Calculated properties

With r2SCAN+rVV10, we obtain for Rb₈Sb₂Se in Immm a valence-band separation Ev1 − Ev2 of 0.01 eV. Calculations on Rb₃ZrSe₃ (rubidium zirconium selenide) in C2/m with r2SCAN+rVV10 yield a valence-band separation Ev1 − Ev2 of 2.37 eV.